First-principles data

According to PBEsol, Sc3AgIn2 intermetallic (P-3m1) has a unit-cell volume of 251.7 Å³ and a number of formula units Z of 2.
At the HSE06 level, ScPtPdIn (Imm2) shows a unit-cell volume of 140.0 Å³ and a number of atoms in the cell of 8.
At the rev-vdW-DF2 level, Bi2STeCl2 (Cm) shows a unit-cell volume (Z = 2) of 365.5 Å³.
At the PBE level, the ruthenium nickel silicide RuNiSi (F-43m) shows a unit-cell volume of 168.0 Å³ and a number of formula units Z of 4.